First-principles data

ZrOSe (P213) was studied in r2SCAN meta-GGA, where its elastic stiffness constant C11 equals 198 GPa, its elastic stiffness constant C12 equals 101 GPa and its elastic stiffness constant C44 equals 59.9 GPa.